Calculated properties

KGdCdTe3 [Cmcm] was studied in r2SCAN+rVV10, where its E_above_hull equals 18 meV per atom, its crystal binding energy relative to isolated atoms equals 3.59 eV per atom, its density equals 5.61 g/cm³ and its E_form (SOC) equals -1.240 eV per atom.

Within PET-OMAD-S (machine-learned potential), In4BiSb2Se [I-42m, tetragonal] (+2% biaxial strain parallel to (100), zero out-of-plane strain) is found to have a lowest optical phonon frequency at Γ (imaginary shown as negative) of 38.21 cm⁻¹.

Within DFT-HSE06, interstitial cobalt (Co_i) in polar orthorhombic zirconia is found to have a (4+/3+) transition level above the valence band of 0.05 eV, a (4+/3+) transition level below the conduction band of 5.46 eV, a (3+/2+) triple donor level above the valence band of 1.82 eV, a (3+/2+) triple donor level below the conduction band of 3.69 eV, a (2+/+) double donor level above the valence band of 2.65 eV and a (2+/+) double donor level below the conduction band of 2.86 eV.

Ag5S2F [Cm, monoclinic] was studied in DFT-r2SCAN, where its second-order elastic constant C11 equals 92.3 GPa, its second-order elastic constant C12 equals 57.5 GPa, its second-order elastic constant C13 equals 63.0 GPa, its second-order elastic constant C22 equals 108 GPa, its second-order elastic constant C23 equals 44.2 GPa and its second-order elastic constant C33 equals 82.9 GPa.

HfNb6Sn6 [P6/mmm] was studied in DFT-r2SCAN, where its total DOS at the Fermi energy calculated with SOC equals 0.38 per eV per atom.

Mo2O3 (molybdenum(III) oxide) [R-3c, rhombohedral] (calculated at 600 K) was studied in r2SCAN+U, where its a-axis κ_ph within one 100 nm crystallite equals 7.0 W/(m K), its b-axis lattice thermal conductivity of a single 100 nm grain equals 7.0 W/(m K) and its intragrain lattice thermal conductivity along c for a grain size of 100 nm equals 11 W/(m K).

Cu3Au-type HfPt3 (ε_biax = -1.5% in the (001) plane) was studied in SG4, where its DOS within ~0.2 eV of E_F equals 0.061 states/eV per atom, its energy relative to the unstrained structure equals 9.632 meV per atom and its half-trace of the in-plane stress tensor (compression negative) equals -6.655 GPa.

Within r2SCAN+rVV10, SrLa2Te3 [Immm, orthorhombic] is found to have a real relative permittivity (n² − k²) at 633 nm of 0.89 and an imaginary part of the dielectric function at 633 nm of 2.9.

CaNiAl3 [I4mm, tetragonal] was studied in DFT-r2SCAN, where its real relative permittivity (n² − k²) at 633 nm equals -9.1 and its imaginary part of the dielectric function at 633 nm equals 13.

Within DFT-r2SCAN, Li5Ni3N3 [P-62m, hexagonal] is found to have a DOS(E_F) of 0.30 per eV per atom.

Within r2SCAN+rVV10, the Ag(001)–PbWO4(101) (scheelite type) interface is found to have a separation between the metal and substrate slabs of 2.38 Å.

Within vdW-DF-cx, ordered CuAlTe0.5Se0.5S [P1, triclinic] (remark: doubtful: it includes the strain energy of another functional's geometry) is found to have a Cu2Al2SeS3–Cu2Al2Te3Se mixing energy (C2 endmembers as reference) of 21.84 meV per atom.

C4H8CdO6 [P21/c] was studied in r2SCAN+rVV10, where its interlayer binding energy without relaxation of the isolated layer equals 36.2 meV/Å², its bulk interlayer spacing equals 7.34 Å and its closest atomic contact between neighboring layers equals 1.67 Å.

Within r2SCAN+U, FeTiF6 [P-1] is found to have an E_above_hull of 0.0 meV per atom and a density of 3.36 g/cm³.

Within RPBE, huntite-type gadolinium iron borate is found to have an E_f of -2.0 eV per atom.

Fe2Pd5Au5 [C2/m] was studied in DFT-r2SCAN, where its Fe 3d projected DOS at the Fermi level (states/eV per Fe atom) equals 1.33, its Pd 4d projected DOS at the Fermi level (states/eV per Pd atom) equals 0.30 and its Au 5d projected DOS at the Fermi level (states/eV per Au atom) equals 0.11.